[DFT (r2SCAN)] Cu3MgFe2O8 (R-3m), (11-20) slab, top layer a half-occupied layer of Cu2O4, then CuMgFe2O4: azimuthally averaged tensile surface stress = 1.1 N/m
[DFT (r2SCAN)] NaLiCO3 (P-62m): magnitude of CQ(Li) = 0.179 MHz, highest Li NQR frequency = 0.091 MHz